r²SCAN predicts that gamma-lithium thiophosphate has an average on-site harmonic force constant for lithium of 45 N/m, an average on-site harmonic force constant for phosphorus of 379 N/m and an average on-site harmonic force constant for sulfur of 148 N/m.
r²SCAN gives Ba<sub>4</sub>Ga<sub>2</sub>O<sub>7</sub> [#14] an average on-site harmonic force constant for barium of 98 N/m, an average on-site harmonic force constant for gallium of 361 N/m and an average on-site harmonic force constant for oxygen of 151 N/m.
r²SCAN gives Sr<sub>4</sub>RhO<sub>6</sub> [#167] an average on-site harmonic force constant for strontium of 122 N/m, an average on-site harmonic force constant for rhodium of 492 N/m and an average on-site harmonic force constant for oxygen of 135 N/m.
r2SCAN+rVV10 gives MgSe [P63/m] an average on-site harmonic force constant for magnesium of 99 N/m and an average on-site harmonic force constant for selenium of 109 N/m.
r2SCAN+U predicts that fluorite-type cobalt(II) fluoride has an average on-site harmonic force constant for cobalt of 153 N/m and an average on-site harmonic force constant for fluorine of 121 N/m.
r2SCAN+rVV10 predicts that ordered Mg<sub>0.25</sub>Zn<sub>0.75</sub>Te [#121] has an average on-site harmonic force constant for magnesium of 88 N/m, an average on-site harmonic force constant for zinc of 84 N/m and an average on-site harmonic force constant for tellurium of 117 N/m.
r2SCAN+U predicts that CoCrO<sub>4</sub> (cobalt chromate) [#63] has an average on-site harmonic force constant for cobalt of 158 N/m, an average on-site harmonic force constant for chromium of 951 N/m and an average on-site harmonic force constant for oxygen of 264 N/m.
r²SCAN gives Ba<sub>3</sub>SrRu<sub>2</sub>O<sub>9</sub> [#15] an average on-site harmonic force constant for barium of 73 N/m, an average on-site harmonic force constant for strontium of 182 N/m, an average on-site harmonic force constant for ruthenium of 561 N/m and an average on-site harmonic force constant for oxygen of 171 N/m.
r2SCAN+rVV10 gives ZrSe<sub>2</sub>S [#11] an average on-site harmonic force constant for zirconium of 214 N/m, an average on-site harmonic force constant for selenium of 133 N/m and an average on-site harmonic force constant for sulfur of 141 N/m.
r²SCAN predicts that fluorite-type NbH2 [Fm-3m] has an average on-site harmonic force constant for niobium of 207 N/m and an average on-site harmonic force constant for hydrogen of 91 N/m.
r²SCAN gives SrMgZnF<sub>6</sub> [#163] an average on-site harmonic force constant for strontium of 122 N/m, an average on-site harmonic force constant for magnesium of 206 N/m, an average on-site harmonic force constant for zinc of 191 N/m and an average on-site harmonic force constant for fluorine of 103 N/m.
r2SCAN+rVV10 predicts that Cu<sub>2</sub>CdSnTeSe<sub>3</sub> [#8] has an average on-site harmonic force constant for copper of 62 N/m, an average on-site harmonic force constant for cadmium of 83 N/m, an average on-site harmonic force constant for tin of 165 N/m, an average on-site harmonic force constant for tellurium of 128 N/m and an average on-site harmonic force constant for selenium of 123 N/m.